First-principles data

According to HSE06, lithium aluminum disulfide (LiAlS2) (I-42d) has a net moment of 0.00 μB per formula unit.
At the r²SCANh level, spinel cobalt(II) chromite (Fd-3m) shows a net moment of 3.00 μB per formula unit.
According to r²SCAN+U, RuWO4 (I41md) has a net moment of 0.00 μB per formula unit.
At the r2SCAN level, CsCuTe (R-3) shows a net moment of 0.00 μB per formula unit.
At the r²SCAN+rVV10 level, manganese disulphide (MnS2) (Pnnm) shows a net moment of 0.00 μB per formula unit.
At the r2SCAN level, Sr7Ga20O34Cl6 (R-3) shows a net moment of 0.00 μB per formula unit.
At the r2SCAN level, Pm3Au5 (P-62m) (remark: 4f moments left out) shows a net moment of 0.00 μB per formula unit.
According to r2SCAN, lithium manganate (LiMn2O4) (Imma) has a net moment of 0.00 μB per formula unit.
According to PBE0, CuMnO2 (P-1) has a net moment of 0.00 μB per formula unit.
At the r2SCAN level, CdSbBO5 (C2/c) shows a net moment of 0.00 μB per formula unit.
At the PBEsol level, Cr7C3 (Pnma) shows a net moment of 0.00 μB per formula unit.
According to r2SCAN, FrRb3O (Pm-3m) has a net moment of 0.00 μB per formula unit.
According to HISS, cobalt monoxide (CoO) (P6_3mc) (remark: not the ground state) has a net moment of 3.0 μB per formula unit.
At the vdW-DF3-opt2 level, Nb2SiS4F3 (R3m) shows a net moment of 0.00 μB per formula unit.
At the PBE+U level, TiVO3 (R3c) shows a net moment of 0.00 μB per formula unit.
According to PBE, BiVS4 (P-6m2) (remark: another spin order may be lower) has a net moment of 0.70 μB per formula unit.